Q: What does DFT-PBEsol give for Sn$_3$SeTe$_2$ (I4/mmm)?
A: The unit cell volume (Z = 2) is 354.9 Å³.

Q: What does PBE+U give for Ni$_2$SrSi$_2$O$_8$ (P$\bar{3}$m1)?
A: The unit cell volume is 201.8 Å³ and the number of atoms in the cell is 13.

Task: estimate the DFT-r2SCAN result for Nb$_2$Hf$_2$C$_3$ (C2/m).
Answer: unit cell volume 187.7 Å³ and number of formula units Z 2

Task: estimate the r2SCAN+rVV10 result for Th$_5$As$_6$Br$_2$ (C2).
Answer: unit cell volume 712.9 Å³ and number of atoms in the cell 26

Q: What does r2SCAN+rVV10 give for GaCuGeP$_3$ (I$\bar{4}$2d)?
A: The unit cell volume is 910.1 Å³ and the number of formula units Z is 8.

Q: What does DFT-r2SCAN give for SnNa$_2$O$_3$ (C2/c)?
A: The unit cell volume (Z = 8) is 576.5 Å³.

Q: What does r2SCAN+U give for LiMnO2 (Cm)?
A: The unit cell volume is 80.16 Å³, the number of atoms in the cell is 8 and the volume per atom is 10.02 Å³.

Task: estimate the DFT-r2SCAN result for CuRh$_2$La$_2$Ge$_3$ (Amm2).
Answer: unit cell volume (16 atoms) 316.2 Å³ and volume per atom 19.76 Å³